[r2SCAN+rVV10] BeGeSb₂ (#122) (remark: may be too low, without LO-TO splitting): phonon cut-off frequency ν_max = 507 cm⁻¹
[r2SCAN meta-GGA] BaY2Ge3O10 (P21/m): phonon cut-off frequency ν_max = 868 cm⁻¹, maximum longitudinal phonon frequency at the Gamma point = 868 cm⁻¹, centroid of the phonon DOS = 365 cm⁻¹, Debye temperature θD from the average phonon frequency = 700 K, maximum phonon gap = 163 cm⁻¹, zero-point energy correction = 67.9 meV per atom